DFT (r2SCAN) predicts that ordered LaZnSi0.25Ge0.75 in C2 has a unit cell volume of 550.0 Å³ and a number of atoms in the cell of 24.
r2SCAN+rVV10 gives Fr2CsYBr6 in Fm-3m a volume of the conventional unit cell (Z = 4) of 1809 Å³.
r2SCAN+U+rVV10 predicts that NiTcCl6 in P-31m has a cell volume V of 189.9 Å³, a number of formula units Z of 1 and a volume per atom of 23.74 Å³.
DFT (PBEsol) predicts that delafossite CuScO2 in R-3m has a unit cell volume (hexagonal axes, 12 atoms) of 150.4 Å³ and a volume per atom of 12.53 Å³.
r2SCAN+rVV10 predicts that SbCl3 in Pnma has a cell volume V of 451.7 Å³, a number of formula units Z of 4 and a volume per atom of 28.23 Å³.
r2SCAN+U gives NiMnSc2O6 in P21/c a unit-cell volume of 197.2 Å³, a number of atoms in the cell of 20 and a volume per atom of 9.860 Å³.
PET-OMat-S (machine-learned potential) predicts that Co2PtNiSi4 in Pm has a unit cell volume (Z = 1) of 102.2 Å³.
r2SCAN+rVV10 predicts that YTaF8 in C2/c has a unit cell volume of 596.4 Å³ and a number of formula units Z of 4.
DFT (PBE) gives ordered Al0.75In0.25P in P-43m a unit cell volume (8 atoms) of 176.7 Å³.
SevenNet-l3i5+D3(BJ) (machine-learned potential) predicts that SrZrSbAsO8 in Cm has a unit-cell volume (24 atoms) of 375.6 Å³ and a volume per atom of 15.65 Å³.
r2SCAN+SOC predicts that ordered Cs1.5Rb0.5AuP in Pm has a unit cell volume of 274.4 Å³, a number of atoms in the cell of 8 and a volume per atom of 34.30 Å³.
PET-MAD-S 1.6+D3(BJ) (machine-learned potential) gives Al2H2FBr3 in P3m1 a unit-cell volume (8 atoms) of 121.3 Å³ and a volume per atom of 15.16 Å³.